First-principles data

Be4SeTe3 (Amm2, orthorhombic) was studied in hybrid DFT (HSE06), where its unit cell volume (16 atoms) equals 352.0 Å³ and its volume per atom equals 22.00 Å³. Within CHGNet 0.3.0 (machine-learned potential), HfIn (Pm-3m, cubic) is found to have a unit cell volume (Z = 1) of 43.27 Å³. RhZr2 (I4/mmm, tetragonal) was studied in DFT (r2SCAN), where its unit cell volume (Z = 2) equals 115.6 Å³. AlCoMn2 (F-43m, cubic) was studied in r2SCAN+rVV10 (remark: doubtful: the run may have ended in a false, metastable or unconverged electronic or spin state), where its unit cell volume (16 atoms) equals 204.3 Å³. Within DFT-LDA, Ag2BaCaCd2 (P-3m1, trigonal) is found to have a unit cell volume of 152.2 Å³ and a number of formula units Z of 1. Within PET-MAD-S 1.6 (machine-learned potential), Al3GaN7Sc3 (R3m, rhombohedral) is found to have a unit cell volume (hexagonal axes) of 408.0 Å³, a number of atoms in the cell of 42 and a volume per atom of 9.715 Å³. CsCuSe3Ti (Cmc21, orthorhombic) was studied in r2SCAN+rVV10, where its unit cell volume (Z = 4) equals 608.2 Å³ and its volume per atom equals 25.34 Å³. Within r2SCAN+rVV10, NaS2Sc (R3m, rhombohedral) is found to have a unit cell volume (hexagonal axes, 12 atoms) of 242.3 Å³. Within r2SCAN0, Cl2O5Sc2Sr3 (I4/mmm, tetragonal) is found to have a unit cell volume of 394.6 Å³ and a number of formula units Z of 2. FeRuSi8 (Cmmm, orthorhombic) was studied in SevenNet-0 (machine-learned potential), where its unit cell volume equals 295.1 Å³, its number of formula units Z equals 2 and its volume per atom equals 14.76 Å³. CdMg3Te6Zn2 (Cm, monoclinic) was studied in MACE-MPA-0 (machine-learned potential), where its unit cell volume (Z = 2) equals 800.5 Å³. Pd5Au (C2/m) was studied in DFT (PBEsol), where its unit cell volume (Z = 2) equals 179.3 Å³. Y3GaN4 (P3m1) was studied in DFT (PBEsol), where its unit cell volume (16 atoms) equals 255.6 Å³ and its volume per atom equals 15.98 Å³. BrCl3Fr2K2 (Pm, monoclinic) was studied in hybrid DFT (HSE06), where its unit cell volume equals 320.1 Å³ and its number of atoms in the cell equals 8. AlB2-type ScB2 (P6/mmm) was studied in r2SCAN+D3(BJ)-ATM, where its unit cell volume (Z = 1) equals 29.89 Å³. HfNiRuSi2 (I-4m2, tetragonal) was studied in vdW-DF-C09, where its unit cell volume (10 atoms) equals 143.0 Å³ and its volume per atom equals 14.30 Å³. BeCd2O3 (Cmc21, orthorhombic) was studied in hybrid DFT (HSE06), where its unit cell volume (24 atoms) equals 289.4 Å³. Within PET-OMAD-S (machine-learned potential), Ba4I5Sb (Immm, orthorhombic) is found to have a unit cell volume (Z = 2) of 936.8 Å³ and a volume per atom of 46.84 Å³. Pb6S2Se3Te (C2/m, monoclinic) was studied in DFT (PBEsol), where its unit cell volume equals 680.1 Å³, its number of formula units Z equals 2 and its volume per atom equals 28.34 Å³. Cu2RuW (I4/mmm, tetragonal) was studied in DFT (r2SCAN), where its unit cell volume equals 105.4 Å³ and its number of formula units Z equals 2. Zr3Cu3SiGe2 (P-62m) was studied in optPBE-vdW, where its unit cell volume equals 147.7 Å³ and its number of formula units Z equals 1. SrAg3Pd4O12 (Im-3) was studied in DFT (r2SCAN), where its unit cell volume (40 atoms) equals 455.2 Å³. Within DFT (r2SCAN), ditungsten carbide (Pbcn, orthorhombic) is found to have a unit cell volume of 149.3 Å³ and a number of formula units Z of 4. Ga3Mg2Rh2 (C2/m, monoclinic) was studied in DFT (r2SCAN), where its unit cell volume (14 atoms) equals 232.1 Å³ and its volume per atom equals 16.58 Å³.